Calculated properties

rhombohedral Hf<sub>2</sub>Mn<sub>3</sub>Fe [R-3m, no. 166] (under uniaxial strain of -1% in the [0001] direction) was studied in PBEsol+DMFT, where its electronic heat capacity coefficient γ equals 47.100 mJ/(mol K²). Ni12AlAs3 [P4/mmm] was studied in PBEsol+DMFT, where its electronic heat capacity coefficient γ equals 28.50 mJ/(mol K²). Within PBEsol+DMFT, triclinic CoNi<sub>2</sub>Sb<sub>8</sub> [P-1, no. 2] is found to have an electronic heat capacity coefficient γ of 13.09 mJ/(mol K²). D022 VPt3 [I4/mmm] (-3% uniaxial strain along [001], other dimensions held) was studied in PBEsol+DMFT, where its electronic heat capacity coefficient γ equals 14.276 mJ/(mol K²). Within PBEsol+DMFT, a (100)-oriented orthorhombic NbCoP surface [Pnma, no. 62] (film 6.1 angstroms in thickness) is found to have an electronic heat capacity coefficient γ of 4.668 mJ/(mol K²). tetragonal Ti<sub>2</sub>In<sub>5</sub> [P4/mbm, no. 127] was studied in PBEsol+DMFT, where its electronic heat capacity coefficient γ equals 15.316 mJ/(mol K²). HfTiVSe6 [Cm] (+3% uniaxial strain along [010]) was studied in PBEsol+DMFT, where its electronic heat capacity coefficient γ equals 49.356 mJ/(mol K²). The (0001) surface of Fe4Co [P-3m1] (19.2 Å film) was studied in PBEsol+DMFT, where its electronic heat capacity coefficient γ equals 27.695 mJ/(mol K²). Within PBEsol+DMFT, orthorhombic LaNi<sub>4</sub>Pb [Cmmm, no. 65] is found to have an electronic heat capacity coefficient γ of 17.856 mJ/(mol K²). Within PBEsol+DMFT, Sc2HfTiRu2Co2 [P4mm] (+3.38% shear strain between [001] and [110]) is found to have an electronic heat capacity coefficient γ of 9.928 mJ/(mol K²). Within PBEsol+DMFT, trigonal Co<sub>2</sub>BiO<sub>6</sub> [P-31m, no. 162] is found to have an electronic heat capacity coefficient γ of 46.674 mJ/(mol K²). tetragonal Y<sub>4</sub>RuZn<sub>3</sub> [P4/mmm, no. 123] was studied in PBEsol+DMFT, where its electronic heat capacity coefficient γ equals 15.408 mJ/(mol K²).